First-principles data

Q: What does r2SCAN meta-GGA give for the Sc-Ni-Rh compound Sc4NiRh (#15)?
A: The colour parameter L* is 73, the a* (CIELAB colour) is 4, the b* coordinate in CIELAB colour space is 2 and the C*_ab is 5.

Task: estimate the r2SCAN meta-GGA result for barium palladium tin boride (Ba2Pd6SnB) (#166).
Answer: colour parameter L* 78, a* (CIELAB colour) -3, b* coordinate in CIELAB colour space 10 and C*_ab 10

Q: What does r2SCAN meta-GGA give for lanthanum scandium germanide (LaScGe3) (#194)?
A: The colour parameter L* is 75, the a* (CIELAB colour) is 3, the b* coordinate in CIELAB colour space is -1 and the C*_ab is 3.

Task: estimate the r2SCAN meta-GGA result for Ho6Cu16Al7 (Fm-3m).
Answer: colour parameter L* 80, a* (CIELAB colour) 3, b* coordinate in CIELAB colour space 6 and C*_ab 7

Task: estimate the r2SCAN meta-GGA result for rhodium indium tin selenide (Rh3InSnSe2) (#166).
Answer: colour parameter L* 73, a* (CIELAB colour) 3, b* coordinate in CIELAB colour space 4 and C*_ab 6

Q: What does r2SCAN meta-GGA give for Ca2Mg3Zn (P63/mmc)?
A: The colour parameter L* is 90, the a* (CIELAB colour) is 0.00, the b* coordinate in CIELAB colour space is 3 and the C*_ab is 3.

Q: What does r2SCAN meta-GGA give for BaLaMg4Pt2 (Amm2)?
A: The colour parameter L* is 80, the a* (CIELAB colour) is 0.00, the b* coordinate in CIELAB colour space is 5 and the C*_ab is 5.

Q: What does r2SCAN meta-GGA give for Pd3Pt2Zn2 (C2/m)?
A: The colour parameter L* is 83, the a* (CIELAB colour) is 1, the b* coordinate in CIELAB colour space is 4 and the C*_ab is 4.

Task: estimate the r2SCAN meta-GGA result for SrLaNi4 (F-43m).
Answer: colour parameter L* 77, a* (CIELAB colour) 4, b* coordinate in CIELAB colour space -1 and C*_ab 4

Task: estimate the r2SCAN meta-GGA result for the Ca-Mg-Ga compound Ca3MgGa (#221).
Answer: colour parameter L* 76, a* (CIELAB colour) 11, b* coordinate in CIELAB colour space 3 and C*_ab 11

Q: What does r2SCAN meta-GGA give for barium vanadium nitride (BaVN3) (#63)?
A: The colour parameter L* is 71, the a* (CIELAB colour) is -2, the b* coordinate in CIELAB colour space is 7 and the C*_ab is 7.

Q: What does r2SCAN meta-GGA give for the Cu-Ga-Al compound CuGaAl4 (#12)?
A: The colour parameter L* is 93, the a* (CIELAB colour) is -1, the b* coordinate in CIELAB colour space is 0.00 and the C*_ab is 1.

Task: estimate the r2SCAN+rVV10 result for Y9C4OI8 (#59).
Answer: colour parameter L* 55, a* (CIELAB colour) -3, b* coordinate in CIELAB colour space 1 and C*_ab 3

Task: estimate the r2SCAN meta-GGA result for MgVRh (P4/nmm).
Answer: colour parameter L* 83, a* (CIELAB colour) 3, b* coordinate in CIELAB colour space 3 and C*_ab 5

Q: What does r2SCAN+rVV10 give for Ba4Se3Br (#139)?
A: The colour parameter L* is 34, the a* (CIELAB colour) is -3, the b* coordinate in CIELAB colour space is -13 and the C*_ab is 13.

Q: What does r2SCAN meta-GGA give for calcium indium hydride (Ca9In4H) (#87)?
A: The colour parameter L* is 79, the a* (CIELAB colour) is 1, the b* coordinate in CIELAB colour space is 6 and the C*_ab is 6.